Simulation summary

hexagonal AlRhY [P-62m]; DFT (r2SCAN); avg. Im ε_inter for λ from 800 to 2500 nm 44
C14H13N3O8 [P-1]; r²SCAN+rVV10; number of electrons in occupied 2p states per C atom 2.6; centroid of the occupied C 2p PDOS (E_VBM = 0) -5.63 eV; number of electrons in occupied 1s states per H atom 0.5; centroid of the occupied H 1s PDOS (E_VBM = 0) -7.31 eV; number of electrons in occupied 2p states per O atom 4.6; centroid of the occupied O 2p PDOS (E_VBM = 0) -4.84 eV
orthorhombic Al5Co6Fe [Cmmm], V_Co^0 center, site 8n at 0 0.17 0.25, Co-rich; DFT (r2SCAN); unrelaxed defect formation energy 1.63 eV; net moment change 1.1 Bohr magnetons
hexagonal CdBaOSe [P6_3mc]; DFT (r2SCAN); enthalpy of formation -1.88 eV per atom
triclinic Tl2Mn(H2P2O7)2·2H2O [P-1]; r²SCAN+U; stiffness coefficient c24 4.6 GPa; stiffness coefficient c25 1.7 GPa; stiffness coefficient c26 -0.9 GPa; stiffness coefficient c34 6.4 GPa; stiffness coefficient c35 3.4 GPa; stiffness coefficient c36 0.5 GPa
Mg4Co2Zn3Cd3 [R-3m], 1 + 1 superlattice; DFT (r2SCAN) (remark: doubtful); enthalpy of formation 0.02 eV per atom
tetragonal Ruddlesden-Popper Hf2Sr3O7; r²SCAN shifted to the HSE06 gap; E_onset (direct absorption, α = 1/μm) 5.97 eV; computed onset energy in excess of the band gap E_g 0.70 eV; E_onset (direct absorption, α = 10/μm) 6.18 eV; α_direct at λ = 589 nm 0.00 per μm; ideal PCE at 0.5 μm absorber thickness (direct transitions only) 0.0 %
ferroelectric LN, Ta_Li center; hybrid DFT (HSE06); E_ZPL (hole capture, initial charge +3) 4.07 eV; Franck–Condon shift for hole capture at charge +3 0.64 eV; average phonon energy ⟨ħω⟩ for hole trapping at a defect of charge +3 93 meV; lower limit of the Huang-Rhys parameter for hole capture at q = +3 6.9; crossing-point barrier for nonradiative multiphonon hole capture by the center in charge state +3 4.57 eV; emission peak energy for radiative hole capture in charge state +3 3.43 eV
InSe(0001) [P6_3/mmc] with a MgCl2(0001) overlayer; r²SCAN+rVV10; separation work 0.177 J/m^2; shortest interfacial contact distance 3.59 Å; potential step due to the interface dipole -0.0605 eV
tetragonal Zn4AgY5 [P4/mmm]; DFT (r2SCAN); number of electrons in occupied 4d states per Y atom 2.4; band center ε_4d − E_F of occupied Y states -1.76 eV; number of electrons in occupied 4d states per Ag atom 9.7; band center ε_4d − E_F of occupied Ag states -5.28 eV; number of electrons in occupied 3d states per Zn atom 9.9; band center ε_3d − E_F of occupied Zn states -7.19 eV
tetragonal In2CuAuTe4 [I-42m]; optB88-vdW; enthalpy of formation -0.19 eV per atom
Sc5Pd2Ga5 [Immm]; DFT (r2SCAN); number of electrons in occupied 3d states per Sc atom 1.8; band center ε_3d − E_F of occupied Sc states -1.62 eV; number of electrons in occupied 4d states per Pd atom 9.2; band center ε_4d − E_F of occupied Pd states -3.71 eV; number of electrons in occupied 4s states per Ga atom 1.2; band center ε_4s − E_F of occupied Ga states -6.63 eV
alpha-aluminium oxide [R-3c], P_Al center; r²SCAN with HSE06 band edges (remark: further charges may be stable); number of unpaired electrons in the +2 charge state 0.00; number of unpaired electrons in the 0 charge state 0.00; number of unpaired electrons in the -1 charge state 1; number of unpaired electrons in the -2 charge state 0.00; number of unpaired electrons in the -4 charge state 0.00
Ta4Rh [I4/m], +3% biaxial strain in the (001) plane; DFT (r2SCAN); cell length a 7.398 Å; c 3.204 Å; theoretical density 15.65 g/cm^3; average nearest-neighbor distance 2.817 Å; shortest Ta–neighbor distance in the first coordination shell 2.817 Å; first-shell Ta bond distance (max.) 2.855 Å
cubic RuZrSr2O6 [Fm-3m]; DFT (r2SCAN); local magnetic moment on Ru 1.13 Bohr magnetons; local magnetic moment on O 0.08 Bohr magnetons
cubic Pd5CuTe8 [F-43m]; r²SCAN+rVV10; σ_abs/V for a small spherical nanoparticle in water at λ = 400–700 nm 23 μm²/μm³; σ_abs/V for a small spherical nanoparticle in water at λ = 700–1350 nm 5.9 μm²/μm³